| formula | space group | case | method | remark | binding energy (positive if they attract) (F_O(+1) + La_Hf(+1) → F_O–La_Hf(+2)) [eV] |
|---|---|---|---|---|---|
| monoclinic hafnium oxide | #14 | fluorine–lanthanum complex (F_O–La_Hf) | PBE0 | the host may rearrange around F_O–La_Hf(+2); the host may rearrange around La_Hf(+1) | 0.20 |